{"compound": "FeCo4Ni2", "space_group": "R3m, rhombohedral", "method": "r2SCAN", "volume of the unit cell (hexagonal axes, 21 atoms) [Å³]": 227.8}
{"compound": "PbCd5Se5Te", "space_group": "Cm, monoclinic", "method": "PBE", "volume of the unit cell [Å³]": 781.9, "number of formula units Z": 2}
{"compound": "AgIn4AlSe8", "space_group": "P-42m, tetragonal", "method": "PET-OMAD-S (machine-learned potential)", "volume of the unit cell [Å³]": 382.8, "number of atoms in the cell": 14}
{"compound": "Hf3SiO8", "space_group": "I-42m, tetragonal", "method": "SevenNet-0 (machine-learned potential)", "volume of the unit cell [Å³]": 256.2, "number of atoms in the cell": 24, "volume per atom [Å³]": 10.67}
{"compound": "AgCu2GaTe4", "space_group": "Amm2", "method": "PBEsol", "volume of the unit cell [Å³]": 428.5, "number of atoms in the cell": 16}
{"compound": "Ru2PdNi2Si10", "space_group": "R3m, rhombohedral", "method": "vdW-DF-C09", "volume of the unit cell (hexagonal axes) [Å³]": 659.5, "number of atoms in the cell": 45, "volume per atom [Å³]": 14.66}
{"compound": "TaNbMo3", "space_group": "I4mm, tetragonal", "method": "r2SCAN", "volume of the unit cell (10 atoms) [Å³]": 164.6, "volume per atom [Å³]": 16.46}
{"compound": "BaSrZr2S6", "space_group": "P-6m2, hexagonal", "method": "PBE", "volume of the unit cell (10 atoms) [Å³]": 252.9, "volume per atom [Å³]": 25.29}
{"compound": "Hf3TaSe4Te4", "space_group": "Cm", "method": "r2SCAN+D3(BJ)", "volume of the unit cell (Z = 2) [Å³]": 652.2}
{"compound": "Na2H2OSe", "space_group": "Pm, monoclinic", "method": "SevenNet-l3i5 (machine-learned potential)", "volume of the unit cell [Å³]": 106.3, "number of atoms in the cell": 6, "volume per atom [Å³]": 17.72}
{"compound": "Ba3La4O9", "space_group": "R3", "method": "MACE-MPA-0 (machine-learned potential)", "volume of the unit cell (hexagonal axes) [Å³]": 965.8, "number of atoms in the cell": 48, "volume per atom [Å³]": 20.12}
{"compound": "ordered Sn0.25Si0.75", "space_group": "P3m1, trigonal", "method": "GFN1-xTB (tight binding)", "volume of the unit cell (4 atoms) [Å³]": 96.50}
{"compound": "cubic Laves phase ZrMo2", "method": "PBEsol", "volume of the unit cell (Z = 8) [Å³]": 428.1}
{"compound": "Th3Pd2Ge4", "space_group": "C2/m, monoclinic", "method": "r2SCAN", "volume of the unit cell [Å³]": 396.0, "number of atoms in the cell": 18, "volume per atom [Å³]": 22.00}
{"compound": "Ga2SeS", "space_group": "R3m, rhombohedral", "method": "r2SCAN+D3(BJ)", "volume of the unit cell (hexagonal axes) [Å³]": 552.1, "number of formula units Z": 6}
{"compound": "Ag2PbSiTe4", "space_group": "I-42m, tetragonal", "method": "PBEsol", "volume of the unit cell (Z = 2) [Å³]": 519.5}
{"compound": "GdIr2", "space_group": "Fd-3m, cubic", "method": "r2SCAN+rVV10", "volume of the unit cell [Å³]": 428.2, "number of atoms in the cell": 24}
{"compound": "C7H9N", "space_group": "C2/c, monoclinic", "method": "r2SCAN+D3(BJ)", "remark": "doubtful: two programs disagree under rVV10", "volume of the unit cell [Å³]": 590.3, "number of atoms in the cell": 68, "volume per atom [Å³]": 8.681}
{"compound": "K2ScSbTe2S2", "space_group": "P2/m, monoclinic", "method": "PBEsol", "volume of the unit cell (Z = 1) [Å³]": 231.7, "volume per atom [Å³]": 28.96}
{"compound": "Rh4CoAl5", "space_group": "P4/mmm", "method": "SevenNet-0 (machine-learned potential)", "volume of the unit cell (10 atoms) [Å³]": 132.0}
{"compound": "Pr3Ga3Ge2O10S3", "space_group": "P-62c, hexagonal", "method": "PBE+D3", "volume of the unit cell [Å³]": 657.3, "number of formula units Z": 2, "volume per atom [Å³]": 15.65}
{"compound": "DyWO4", "space_group": "Cmmm, orthorhombic", "method": "PET-OMat-S (machine-learned potential)", "volume of the unit cell [Å³]": 162.9, "number of formula units Z": 2}
{"compound": "epsilon-dititanium nitride", "space_group": "P42/mnm, tetragonal", "method": "PBE", "volume of the unit cell [Å³]": 74.41, "number of formula units Z": 2}
{"compound": "Sr2AuGe", "space_group": "Amm2", "method": "PET-OMAD-S (machine-learned potential)", "volume of the unit cell (Z = 2) [Å³]": 230.2}
{"compound": "TiAg", "space_group": "Pm-3m, cubic", "method": "MACE-MPA-0 (machine-learned potential)", "volume of the unit cell (Z = 1) [Å³]": 35.55}
{"compound": "NaYW2O8", "space_group": "C2/m", "method": "r2SCAN", "volume of the unit cell [Å³]": 610.1, "number of formula units Z": 4}
{"compound": "ordered Ga0.75Al0.25N", "space_group": "P3m1, trigonal", "method": "GFN1-xTB (tight binding)", "volume of the unit cell [Å³]": 102.5, "number of atoms in the cell": 8}
{"compound": "chromium dichloride (CrCl2)", "space_group": "Pnnm, orthorhombic", "method": "r2SCAN+U", "volume of the unit cell (6 atoms) [Å³]": 140.8, "volume per atom [Å³]": 23.47}
{"compound": "GaAl2N3", "space_group": "P3m1, trigonal", "method": "SevenNet-0 (machine-learned potential)", "volume of the unit cell (Z = 1) [Å³]": 65.99, "volume per atom [Å³]": 11.00}
{"compound": "SrIrPd", "space_group": "Imma, orthorhombic", "method": "HSE06", "volume of the unit cell [Å³]": 234.9, "number of atoms in the cell": 12}
{"compound": "NaYNiH6", "space_group": "F-43m, cubic", "method": "r2SCAN", "volume of the unit cell (36 atoms) [Å³]": 317.2}
{"compound": "Na4Mg2Zn2SbAs3", "space_group": "Fmm2", "method": "AM05", "volume of the unit cell [Å³]": 1097, "number of formula units Z": 4}